{"formula": "BaMgZnBi2", "sg": "P3m1", "xc": "r2SCAN+rVV10", "states at the Fermi level per eV per atom of its element (Ba 5d)": 0.001, "states at the Fermi level per eV per atom of its element (Zn 3d)": 0.00, "states at the Fermi level per eV per atom of its element (Bi 6s)": 0.00, "states at the Fermi level per eV per atom of its element (Bi 6p)": 0.012}
{"formula": "Y2Ni4Ga3", "sg": "Cmce", "xc": "r2SCAN", "states at the Fermi level per eV per atom of its element (Y 4d)": 0.56, "states at the Fermi level per eV per atom of its element (Ni 3d)": 0.51, "states at the Fermi level per eV per atom of its element (Ga 4s)": 0.043, "states at the Fermi level per eV per atom of its element (Ga 4p)": 0.38}
{"formula": "Ti5AlGe3", "sg": "P6_3/mcm", "xc": "r2SCAN", "states at the Fermi level per eV per atom of its element (Ti 3d)": 0.99, "states at the Fermi level per eV per atom of its element (Ge 4s)": 0.011, "states at the Fermi level per eV per atom of its element (Ge 4p)": 0.12, "states at the Fermi level per eV per atom of its element (Al 3p)": 0.35}
{"formula": "Pu3ICl7", "sg": "P3m1", "xc": "r2SCAN+rVV10", "states at the Fermi level per eV per atom of its element (Pu 6d)": 0.043, "states at the Fermi level per eV per atom of its element (Pu 5f)": 2.48, "states at the Fermi level per eV per atom of its element (I 5p)": 0.057, "states at the Fermi level per eV per atom of its element (Cl 3p)": 0.032}
{"formula": "AgAuTe2Se2", "sg": "P2/c", "xc": "r2SCAN+rVV10", "states at the Fermi level per eV per atom of its element (Ag 4d)": 0.020, "states at the Fermi level per eV per atom of its element (Au 5d)": 0.024, "states at the Fermi level per eV per atom of its element (Te 5s)": 0.001, "states at the Fermi level per eV per atom of its element (Te 5p)": 0.062, "states at the Fermi level per eV per atom of its element (Se 4p)": 0.052}
{"formula": "ScZrPt4Si2", "sg": "Amm2", "xc": "r2SCAN", "states at the Fermi level per eV per atom of its element (Sc 3d)": 0.32, "states at the Fermi level per eV per atom of its element (Zr 4d)": 0.43, "states at the Fermi level per eV per atom of its element (Pt 5d)": 0.19, "states at the Fermi level per eV per atom of its element (Si 3p)": 0.25}
{"formula": "BaMg5In7", "sg": "Imm2", "xc": "r2SCAN", "states at the Fermi level per eV per atom of its element (Ba 5d)": 0.46, "states at the Fermi level per eV per atom of its element (In 5s)": 0.12, "states at the Fermi level per eV per atom of its element (In 5p)": 0.38}
{"formula": "Li3CrV2Se6", "sg": "C2/m", "xc": "r2SCAN", "states at the Fermi level per eV per atom of its element (Cr 3d)": 0.053, "states at the Fermi level per eV per atom of its element (V 3d)": 0.97, "states at the Fermi level per eV per atom of its element (Se 4p)": 0.17}
{"formula": "ZrVCu", "sg": "Amm2", "xc": "r2SCAN", "states at the Fermi level per eV per atom of its element (Zr 4d)": 1.15, "states at the Fermi level per eV per atom of its element (V 3d)": 1.02, "states at the Fermi level per eV per atom of its element (Cu 3d)": 0.17}
{"formula": "La2Rh4In3", "sg": "Cmce", "xc": "r2SCAN", "states at the Fermi level per eV per atom of its element (La 5d)": 0.31, "states at the Fermi level per eV per atom of its element (La 4f)": 0.064, "states at the Fermi level per eV per atom of its element (Rh 4d)": 0.36, "states at the Fermi level per eV per atom of its element (In 5s)": 0.066, "states at the Fermi level per eV per atom of its element (In 5p)": 0.35}
{"formula": "V4MnGa", "sg": "P4/mmm", "xc": "r2SCAN", "states at the Fermi level per eV per atom of its element (V 3d)": 0.93, "states at the Fermi level per eV per atom of its element (Mn 3d)": 0.17, "states at the Fermi level per eV per atom of its element (Ga 4s)": 0.006, "states at the Fermi level per eV per atom of its element (Ga 4p)": 0.14}
{"formula": "CaAl2Si2", "sg": "P6_3/mmc", "xc": "r2SCAN", "states at the Fermi level per eV per atom of its element (Ca 3d)": 0.14, "states at the Fermi level per eV per atom of its element (Al 3p)": 0.050, "states at the Fermi level per eV per atom of its element (Si 3p)": 0.18}
{"formula": "Y7PS5", "sg": "C2/m", "xc": "r2SCAN", "states at the Fermi level per eV per atom of its element (Y 4d)": 0.68, "states at the Fermi level per eV per atom of its element (P 3p)": 0.072, "states at the Fermi level per eV per atom of its element (S 3p)": 0.067}
{"formula": "Ca2Mg", "sg": "I4/mmm", "xc": "r2SCAN", "states at the Fermi level per eV per atom of its element (Ca 3d)": 0.86}
{"formula": "Nb2Ga", "sg": "P42/mnm", "xc": "r2SCAN", "states at the Fermi level per eV per atom of its element (Nb 4d)": 0.76, "states at the Fermi level per eV per atom of its element (Ga 4s)": 0.025, "states at the Fermi level per eV per atom of its element (Ga 4p)": 0.13}
{"formula": "Mg6GaSn", "sg": "P4/mmm", "xc": "r2SCAN", "states at the Fermi level per eV per atom of its element (Ga 4s)": 0.045, "states at the Fermi level per eV per atom of its element (Ga 4p)": 0.68, "states at the Fermi level per eV per atom of its element (Sn 5s)": 0.033, "states at the Fermi level per eV per atom of its element (Sn 5p)": 0.45}
{"formula": "Sc12Cr5C15", "sg": "P-62m", "xc": "r2SCAN", "states at the Fermi level per eV per atom of its element (Sc 3d)": 0.30, "states at the Fermi level per eV per atom of its element (Cr 3d)": 0.44, "states at the Fermi level per eV per atom of its element (C 2p)": 0.11}
{"formula": "ReMnIr6", "sg": "P4/mmm", "xc": "r2SCAN", "states at the Fermi level per eV per atom of its element (Re 5d)": 0.72, "states at the Fermi level per eV per atom of its element (Mn 3d)": 0.37, "states at the Fermi level per eV per atom of its element (Ir 5d)": 0.56}
{"formula": "HfZr2N", "sg": "Immm", "xc": "r2SCAN", "states at the Fermi level per eV per atom of its element (Hf 5d)": 0.47, "states at the Fermi level per eV per atom of its element (Zr 4d)": 0.58, "states at the Fermi level per eV per atom of its element (N 2p)": 0.049}
{"formula": "ZnInBi", "sg": "F-43m", "xc": "r2SCAN+rVV10", "states at the Fermi level per eV per atom of its element (Zn 3d)": 0.003, "states at the Fermi level per eV per atom of its element (In 5s)": 0.062, "states at the Fermi level per eV per atom of its element (In 5p)": 0.094, "states at the Fermi level per eV per atom of its element (Bi 6s)": 0.015, "states at the Fermi level per eV per atom of its element (Bi 6p)": 0.14}
{"formula": "FeNi9Cu2", "sg": "P4/mmm", "xc": "r2SCAN", "states at the Fermi level per eV per atom of its element (Fe 3d)": 0.35, "states at the Fermi level per eV per atom of its element (Ni 3d)": 0.70, "states at the Fermi level per eV per atom of its element (Cu 3d)": 0.25}
{"formula": "Cu4Au4Ga", "sg": "I4/mmm", "xc": "r2SCAN", "states at the Fermi level per eV per atom of its element (Cu 3d)": 0.11, "states at the Fermi level per eV per atom of its element (Au 5d)": 0.089, "states at the Fermi level per eV per atom of its element (Ga 4s)": 0.15, "states at the Fermi level per eV per atom of its element (Ga 4p)": 0.43}
{"formula": "Zr7Co2Au2", "sg": "Imm2", "xc": "r2SCAN", "states at the Fermi level per eV per atom of its element (Zr 4d)": 0.87, "states at the Fermi level per eV per atom of its element (Co 3d)": 0.47, "states at the Fermi level per eV per atom of its element (Au 5d)": 0.093}
{"formula": "Ba14SrIr", "sg": "Imm2", "xc": "r2SCAN", "states at the Fermi level per eV per atom of its element (Ba 5d)": 0.72, "states at the Fermi level per eV per atom of its element (Sr 4d)": 0.59, "states at the Fermi level per eV per atom of its element (Ir 5d)": 0.19}
{"formula": "Ca3Zn", "sg": "Pnma", "xc": "r2SCAN", "states at the Fermi level per eV per atom of its element (Ca 3d)": 0.76, "states at the Fermi level per eV per atom of its element (Zn 3d)": 0.004}
{"formula": "La6FeTe2", "sg": "P-62m", "xc": "r2SCAN+rVV10", "states at the Fermi level per eV per atom of its element (La 5d)": 0.93, "states at the Fermi level per eV per atom of its element (La 4f)": 0.10, "states at the Fermi level per eV per atom of its element (Fe 3d)": 0.77, "states at the Fermi level per eV per atom of its element (Te 5s)": 0.009, "states at the Fermi level per eV per atom of its element (Te 5p)": 0.073}
{"formula": "Ca6Pd5", "sg": "Immm", "xc": "r2SCAN", "states at the Fermi level per eV per atom of its element (Ca 3d)": 0.31, "states at the Fermi level per eV per atom of its element (Pd 4d)": 0.097}
{"formula": "Cr4GeTe8", "sg": "F-43m", "xc": "r2SCAN+rVV10", "states at the Fermi level per eV per atom of its element (Cr 3d)": 0.18, "states at the Fermi level per eV per atom of its element (Ge 4s)": 0.11, "states at the Fermi level per eV per atom of its element (Ge 4p)": 0.12, "states at the Fermi level per eV per atom of its element (Te 5s)": 0.010, "states at the Fermi level per eV per atom of its element (Te 5p)": 0.29}
{"formula": "Ni2PtAu", "sg": "P4/mmm", "xc": "r2SCAN", "states at the Fermi level per eV per atom of its element (Ni 3d)": 1.34, "states at the Fermi level per eV per atom of its element (Pt 5d)": 0.65, "states at the Fermi level per eV per atom of its element (Au 5d)": 0.12}
{"formula": "La2Rh3ZnAs4", "sg": "P-4m2", "xc": "r2SCAN", "states at the Fermi level per eV per atom of its element (La 5d)": 0.32, "states at the Fermi level per eV per atom of its element (La 4f)": 0.078, "states at the Fermi level per eV per atom of its element (Rh 4d)": 0.50, "states at the Fermi level per eV per atom of its element (Zn 3d)": 0.009, "states at the Fermi level per eV per atom of its element (As 4s)": 0.050, "states at the Fermi level per eV per atom of its element (As 4p)": 0.24}
{"formula": "WRhPd", "sg": "Cmcm", "xc": "r2SCAN", "states at the Fermi level per eV per atom of its element (W 5d)": 0.75, "states at the Fermi level per eV per atom of its element (Rh 4d)": 0.42, "states at the Fermi level per eV per atom of its element (Pd 4d)": 0.34}
{"formula": "NiPt2Au", "sg": "P4/mmm", "xc": "r2SCAN", "states at the Fermi level per eV per atom of its element (Ni 3d)": 0.87, "states at the Fermi level per eV per atom of its element (Pt 5d)": 0.50, "states at the Fermi level per eV per atom of its element (Au 5d)": 0.16}